Computed values

Formula	Symmetry	System	Method	Remark	Result
Ti4C2SbSe	P-6m2, #187	-	r2SCAN	-	real relative permittivity (n² − k²) at 633 nm -2.5; imaginary part of the dielectric function at 633 nm 17
Y4Ir2AgAuC2	I4/mmm, #139	-	TPSS	-	calculated band-gap energy 0.0 eV
Zr2VMoGa2	P-4m2	-	HSE06	without LO-TO splitting	ω_max(Γ) 272 cm^-1
La2NTe	Cccm, #66	neutral point defect V(Te), 32-atom cell	r2SCAN	-	density of electronic states g(E) within roughly 0.4 eV on either side of the Fermi level 0.564 states/eV per atom
CoRhSn4	C2/c	-	r2SCAN	-	magnetic moment per atom 0.0 Bohr magnetons per atom
CaPd8Pt4	I4/mmm, #139	-	r2SCAN	-	hyperbolic bandwidth 0.00 eV; average interband ε₂ between 800 and 2500 nm 59
NaBaMnRuO6	F-43m	(100) surface	r2SCAN	-	specific surface energy 0.9 J m-2
Zr2NbTe4	C2/m, #12	-	r2SCAN+rVV10	-	modulus of the niobium nuclear quadrupole coupling e²Qq/h 25.5 MHz; max. NQR freq. (Nb) 3.91 MHz